Simulation summary

Q: What does r2SCAN+rVV10 give for Li$_{2}$TlAlTe$_{4}$ [I$\bar{4}$]?
A: The DOS effective mass m$_{d}$* of the conduction band is 0.46 m₀, the conduction band effective density of states N$_{c}$ at 300 K is 7.9e+18 per cm³, the ΔE to next CB is 1.65 eV, the hole effective mass m$_{h}$* is 0.83 m₀, the density of states effective mass of holes is 2.1 m₀ and the effective density of states for holes at T = 300 K is 7.5e+19 per cm³.

Task: estimate the r²SCAN result for Tl2SnF4 [P21/m].
Answer: DOS effective mass m$_{d}$* of the conduction band 1.3 m₀, conduction band effective density of states N$_{c}$ at 300 K 3.6e+19 per cm³, ΔE to next CB 0.58 eV, hole effective mass m$_{h}$* 1.2 m₀, density of states effective mass of holes 1.9 m₀ and effective density of states for holes at T = 300 K 6.6e+19 per cm³

Q: What does r2SCAN+U give for CaLaFeSnO$_{6}$ [Pc]?
A: The DOS effective mass m$_{d}$* of the conduction band is 26 m₀, the conduction band effective density of states N$_{c}$ at 300 K is 3.3e+21 per cm³, the separation between the lowest conduction band and the next one of the same spin is 0.00 eV, the hole effective mass m$_{h}$* is 3.0 m₀, the density of states effective mass of holes is 4.0 m₀ and the effective density of states for holes at T = 300 K is 2e+20 per cm³.

Q: What does r2SCAN+rVV10 give for Ta(NH$_{3}$)$_{3}$F$_{5}$ [P2$_{1}$/c]?
A: The DOS effective mass m$_{d}$* of the conduction band is 10 m₀, the conduction band effective density of states N$_{c}$ at 300 K is 8.3e+20 per cm³, the ΔE to next CB is 0.00 eV, the hole effective mass m$_{h}$* is 10 m₀, the density of states effective mass of holes is 13 m₀ and the effective density of states for holes at T = 300 K is 1.2e+21 per cm³.